Calculated properties

| Formula | Space group | System | Theory | Remark | Result |
|---|---|---|---|---|---|
| amorphous Y2O3 | - | S on O's site, mean over sites | hybrid DFT (HSE06) | this method failed its lab check; a learned potential made the glass | double donor level (2+/+) above E_v 2.44 eV; double donor level (2+/+) below E_c 2.72 eV; donor level (+/0) above E_v 0.98 eV; donor level (+/0) below E_c 4.18 eV; transition level (2+/0) above E_v 1.71 eV; transition level (2+/0) below E_c 3.45 eV |
| monoclinic Hf3 O8 Sn1 | P2, No. 3 | hafnium vacancy (V(Hf)), site 1a at 0 0 0 | r2SCAN with HSE06 band edges | - | transition level (3−/4−) above E_v 2.31 eV; transition level (3−/4−) below E_c 3.20 eV |
| monoclinic As3 Sb1 Se6 | P21/m, No. 11 | selenium on the arsenic site (Se(As)), site 2e at 0.36 0.25 0.95 | hybrid DFT (HSE06) | further charges may be stable | transition level (+/−) above E_v 0.80 eV; transition level (+/−) below E_c 0.15 eV |
| tetragonal Be1 C1 N2 | I-42d, No. 122 | nitrogen interstitial (N(i)) | r2SCAN with HSE06 band edges | - | triple acceptor level (2−/3−) above E_v 5.50 eV; triple acceptor level (2−/3−) below E_c 0.30 eV |
| monoclinic Cd2 K3 O6 Sb1 | C2/m, No. 12 | oxygen vacancy (V(O)), site 4i at 0.27 0 0.69 | r2SCAN with HSE06 band edges | further charges may be stable | double donor level (2+/+) above E_v 1.91 eV; double donor level (2+/+) below E_c 1.42 eV; donor level (+/0) above E_v 2.22 eV; donor level (+/0) below E_c 1.11 eV |
| orthorhombic As2 O6 S1 | P21212, No. 18 | arsenic interstitial (As(i)) | hybrid DFT (HSE06) | further charges may be stable | triple donor level (3+/2+) above E_v 1.34 eV; triple donor level (3+/2+) below E_c 4.45 eV; double donor level (2+/+) above E_v 1.45 eV; double donor level (2+/+) below E_c 4.35 eV; donor level (+/0) above E_v 2.89 eV; donor level (+/0) below E_c 2.90 eV |
| cubic boron nitride | - | magnesium–carbon complex (Mg(B)–C(B)) | hybrid DFT (HSE06) | - | donor level (+/0) above E_v 0.12 eV; donor level (+/0) below E_c 5.68 eV; transition level (0/2−) above E_v 5.52 eV; transition level (0/2−) below E_c 0.28 eV |
| tetragonal Cd1 Mg6 O8 Zn1 | P4/mmm, No. 123 | oxygen vacancy (V(O)), site 2f at 0 0.5 0 | r2SCAN with HSE06 band edges | further charges may be stable | double donor level (2+/+) above E_v 0.65 eV; double donor level (2+/+) below E_c 2.31 eV; donor level (+/0) above E_v 0.89 eV; donor level (+/0) below E_c 2.07 eV |
| triclinic antimony thiophosphate (SbPS4) | P-1, No. 2 | chlorine-for-sulfur substitution (Cl(S)), site 2i at 0.24 0.63 0.66 | hybrid DFT (HSE06) | - | transition level (+/−) above E_v 1.49 eV; transition level (+/−) below E_c 1.25 eV |
| orthorhombic tin monoxide (SnO) | Pmn21, No. 31 | carbon-for-oxygen substitution (C(O)) | r2SCAN+rVV10 with HSE06 band edges | - | triple donor level (3+/2+) above E_v 0.23 eV; triple donor level (3+/2+) below E_c 1.85 eV; double donor level (2+/+) above E_v 0.52 eV; double donor level (2+/+) below E_c 1.57 eV; donor level (+/0) above E_v 0.64 eV; donor level (+/0) below E_c 1.44 eV |
| tetragonal Ge1 N4 Si1 Zn2 | I-4, No. 82 | silicon vacancy (V(Si)) | r2SCAN with HSE06 band edges | further charges may be stable | donor level (+/0) above E_v 2.05 eV; donor level (+/0) below E_c 1.95 eV; transition level (0/2−) above E_v 3.07 eV; transition level (0/2−) below E_c 0.93 eV; triple acceptor level (2−/3−) above E_v 3.31 eV; triple acceptor level (2−/3−) below E_c 0.69 eV |
| Bi4V2O11 | Cm | O vacancy, site 2a at 0.92 0 0.75 | DD-RSH-CAM | further charges may be stable; The perfect crystal gains by a distortion that a defect or a carrier set off in another calculation, so it is probably unstable at 0 K, and these numbers are for the undistorted form | double donor level (2+/+) above E_v 1.55 eV; double donor level (2+/+) below E_c 2.88 eV |
| RbNaS | P4/nmm | interstitial Rb | r2SCAN+rVV10 with HSE06 band edges | - | donor level (+/0) above E_v 3.39 eV; donor level (+/0) below E_c 0.08 eV |
| rock-salt barium sulfide | - | hydrogen interstitial defect (H(i)) | hybrid DFT (HSE06) | - | transition level (+/−) above E_v 2.16 eV; transition level (+/−) below E_c 0.96 eV |
| monoclinic lithium orthoantimonate (Li3SbO4) | P2/c, No. 13 | silicon-for-antimony substitution (Si(Sb)) | hybrid DFT (HSE06) | further charges may be stable | transition level (+/−) above E_v 1.62 eV; transition level (+/−) below E_c 3.53 eV |
| As2Se3 | C2/m | Mg on As's site, site 4i at 0.3 0 0.86 | hybrid DFT (HSE06) | further charges may be stable | transition level (+/−) above E_v 0.04 eV; transition level (+/−) below E_c 0.97 eV |